{"compound": "cubic TiFe4Sn(100) surface", "space_group": "F-43m, cubic", "system": "top layer a half-occupied layer of Sn, then 2 Fe", "method": "r²SCAN", "tensile surface stress averaged over directions [N/m]": 1.4}
{"compound": "211 MAX phase Ta2AlC", "measured": "bulk modulus 251 GPa (MAX phase)", "method": "AM05", "bulk modulus [GPa]": 207}
{"compound": "B3 BeS", "system": "one beryllium and one sulfur atom with their lattice sites swapped, charge: 0", "method": "r²SCAN", "remark": "ends as another defect, in which an exchanged atom lies far from the site that it was given", "energy to exchange two nearby atoms [eV]": 11.08}
{"compound": "monoclinic V3W6Cr2", "space_group": "C2/m, monoclinic", "method": "r²SCAN", "resistivity times mean free path along worst axis [×10⁻¹⁶ Ω m²]": 19.9}
{"compound": "cubic LaNiSb", "space_group": "F-43m, cubic", "system": "in the LuNiSb lattice", "method": "PBEsol", "net moment [μB per atom]": 0.00}
{"compound": "W2IrCu", "space_group": "I4/mmm", "method": "PBEsol", "remark": "without LO-TO splitting", "top optical phonon [cm⁻¹]": 218}
{"compound": "orthorhombic Ca4RhCu3", "space_group": "Pmm2, orthorhombic", "method": "r²SCAN", "nearest neighbours (Cu–Cu) [Å]": 2.41, "nearest neighbours (Rh–Cu) [Å]": 2.48, "nearest neighbours (Ca–Rh) [Å]": 2.93, "nearest neighbours (Ca–Cu) [Å]": 2.98}
{"compound": "monoclinic Rb2LiRuBr6", "space_group": "C2/m, monoclinic", "method": "r²SCAN+rVV10", "net moment [μB per atom]": 0.00}
{"compound": "trigonal K2Mg2Si2O7", "space_group": "P-31m, trigonal", "method": "r²SCAN", "energy of formation [eV per atom]": -2.82}
{"compound": "monoclinic BaCa5Te6", "space_group": "C2/m, monoclinic", "system": "temp. 600 K", "method": "r²SCAN+rVV10", "lattice thermal conductivity [W/(m K)]": 2.1, "isotopically pure lattice thermal conductivity [W/(m K)]": 2.1, "lattice thermal conductivity in 100 nm grains [W/(m K)]": 1.5, "lattice thermal diffusivity [mm²/s]": 1.7, "isochoric heat capacity [MJ/(m³ K)]": 1.22, "heat capacity weighted anharmonic linewidth percent of frequency": 4.1}
{"compound": "tetragonal ZrNb4Mo5", "space_group": "P4/mmm, tetragonal", "method": "r²SCAN", "absorption of a small sphere in water (400 to 700 nm) [μm²/μm³]": 12, "absorption of a small sphere in water (700 to 1350 nm) [μm²/μm³]": 3.7}
{"compound": "tetragonal Ir3Si(001) deposited on orthorhombic Bi2TeO6(010)", "method": "r²SCAN+rVV10", "remark": "this method failed a lab check: work of separation", "work of separation [J/m²]": 2.66}
{"compound": "orthorhombic La2Au4Zn2AlGa", "space_group": "C222, orthorhombic", "method": "r²SCAN", "lattice constant b [Å]": 11.05, "density [g/cm³]": 10.23, "mean distance to the nearest neighbour [Å]": 2.725, "longest distance from La to its first shell of neighbours [Å]": 3.526}
{"compound": "Sc6ZnP2", "space_group": "P-62m", "method": "r²SCAN", "wavelength (dip in reflectance) [nm]": 440, "reflectance (dip in reflectance) [%]": 32}
{"compound": "cubic TiCoBi", "space_group": "F-43m, cubic", "system": "temp. 300 K", "method": "r²SCAN", "median free path (heat carriers) [nm]": 89, "median speed (heat carriers) [km/s]": 2.2, "median lifetime (heat carriers) [ps]": 38}
{"compound": "orthorhombic Rh5In6", "space_group": "Immm, orthorhombic", "method": "r²SCAN", "states at the Fermi level [per eV per atom]": 0.39}
{"compound": "KTa2Te4", "space_group": "Pmm2", "method": "r²SCAN+rVV10", "shear modulus [GPa]": 19, "Young's modulus [GPa]": 49}
{"compound": "FrAlS2", "space_group": "C2/c", "method": "r²SCAN+rVV10", "field gradient Vzz (Fr) [×10²¹ V/m²]": 13.7, "field gradient's asymmetry (Fr)": 0.06, "field gradient Vzz (Al) [×10²¹ V/m²]": -0.76, "field gradient's asymmetry (Al)": 0.25, "quadrupole coupling size (Al) [MHz]": 2.71, "highest NQR line (Al) [MHz]": 0.802}
{"compound": "cubic Ba3AsN", "space_group": "Pm-3m, cubic", "method": "r²SCAN+rVV10", "distance to the next valence band [eV]": 0.00}
{"compound": "La3AgSiS7", "space_group": "P63", "system": "S vacancy, site 6c at 0.12 0.59 0.77, in the growth that favours it most", "method": "r²SCAN with HSE06 band edges", "remark": "further charges may be stable", "formation energy with Fermi level in mid gap [eV]": 1.24}
{"compound": "CaPaCl6", "space_group": "R-3", "method": "r²SCAN+rVV10", "electron density of states mass [m_e]": 6.4, "effective density of conduction states at 300 K [per cm³]": 4.1e+20, "distance to the next conduction band of its spin [eV]": 0.00, "distance to the conduction bottom of the other spin [eV]": 0.42, "hole density of states mass [m_e]": 26, "effective density of valence states at 300 K [per cm³]": 3.4e+21}
{"compound": "monoclinic CuZn2TeO6", "space_group": "P2_1/c, monoclinic", "method": "r²SCAN+U", "mean spins with what they induce (Cu) [μB]": 1}
{"compound": "monoclinic YRh3P2", "space_group": "C2/m, monoclinic", "method": "r²SCAN", "nearest neighbours (Rh–P) [Å]": 2.25, "nearest neighbours (Y–P) [Å]": 2.92, "nearest neighbours (Y–Rh) [Å]": 2.98}
{"compound": "orthorhombic W2CoB2", "space_group": "Immm, orthorhombic", "method": "r²SCAN", "superconducting temperature at other mu star (0.10) [K]": 0.40, "superconducting temperature at other mu star (0.16) [K]": 0.00}